First-principles data

1. distrontium copper trioxide in #71: r²SCAN calculated density 5.48 g/cm³, decomposition energy ΔEd (compound minus competing phases) -32 meV/atom, cohesive energy Ec 4.99 eV atom⁻¹
2. RbHf2N3 in #164: GGA-PBEsol calculated density 9.47 g/cm³, decomposition energy ΔEd (compound minus competing phases) -64 meV/atom